{"compound": "kesterite Ag₂ZnSiSe₄", "system": "Zn-on-Ag antisite (Zn_Ag), site 2a at 0 0 0", "method": "HSE06", "transition level ε(+/0) measured from the VBM [eV]": 1.95, "transition level ε(+/0) measured down from the CBM [eV]": 0.02}
{"compound": "As1 Nb1 O5", "space_group": "P4/n", "system": "Ni incorporated on the Nb sublattice (Ni_Nb)", "method": "r2SCAN with HSE06 band edges", "remark": "further charges may be stable", "transition level ε(2+/+) measured from the VBM [eV]": 1.00, "transition level ε(2+/+) measured down from the CBM [eV]": 3.83, "transition level ε(+/0) measured from the VBM [eV]": 1.33, "transition level ε(+/0) measured down from the CBM [eV]": 3.50, "transition level ε(0/-) measured from the VBM [eV]": 2.00, "transition level ε(0/-) measured down from the CBM [eV]": 2.84}